Simulation summary

DFT (r2SCAN) run on chalcopyrite copper thiogallate finished: incompressibility = 86 GPa [observed: bulk modulus 97 GPa (chalcopyrite)]
DFT (r2SCAN) run on CuAuO2 in R-3m, No. 166 finished: incompressibility = 171 GPa
DFT (r2SCAN) run on Mn4Fe10AlB4 in P-4m2, No. 115 finished: incompressibility = 197 GPa
r2SCAN+U run on TaW3O12(NO2) in R-3m, No. 166 finished: incompressibility = 134 GPa
DFT (r2SCAN) run on NdVGe3 in P63/mmc, No. 194 finished: incompressibility = 94 GPa
DFT (r2SCAN) run on Y3MgN in Pmmm, No. 47 finished: incompressibility = 61 GPa
hybrid DFT (HSE06) run on Sc4RuPd2Zn in R-3m, No. 166 finished: incompressibility = 111 GPa
DFT (r2SCAN) run on ScPo (scandium polonide) in P63/mmc, No. 194 finished: incompressibility = 56 GPa
DFT (PBEsol) run on CaIn in Pm-3m, No. 221, in the CaLi lattice finished: incompressibility = 23 GPa
DFT (r2SCAN) run on Sc3Ru2Pt in P4/mmm, No. 123 finished: incompressibility = 154 GPa
DFT (PBEsol) run on CdPbO3 in R-3, No. 148 finished: incompressibility = 125 GPa
DFT (r2SCAN) run on Tm2Pt in Pnma finished: incompressibility = 83 GPa
PET-OMat-S (machine-learned potential) run on TiNbCo5Al in Pmm2, No. 25 finished: incompressibility = 187 GPa
r2SCAN+U run on NiRhF6 in R-3 finished: incompressibility = 45 GPa
DFT (r2SCAN) run on Sr2Pd3AuZn4 in P-4m2, No. 115 finished: incompressibility = 79 GPa
DFT (r2SCAN) run on TiPt6Zn in P4/mmm finished: incompressibility = 247 GPa
DFT (r2SCAN) run on RhAs2 in P21/c finished: incompressibility = 147 GPa
DFT (r2SCAN) run on Sc2V3O8 in C2/m finished: incompressibility = 189 GPa
r2SCAN+U run on SrNiO3 (strontium nickelate) in P6322, No. 182 finished: incompressibility = 110 GPa
DFT (r2SCAN) run on Nd2O2Se (neodymium oxyselenide) in P-3m1, No. 164 finished: incompressibility = 108 GPa
r2SCAN+rVV10 run on Na2BiInTe4 in R-3m finished: incompressibility = 33 GPa
DFT (r2SCAN) run on CoNi7Cu4 in P-3m1, No. 164 finished: incompressibility = 197 GPa
DFT (r2SCAN) run on MgTi3N4 in Cmmm finished: incompressibility = 261 GPa
DFT (r2SCAN) run on Zr4RhCu in Cmmm finished: incompressibility = 129 GPa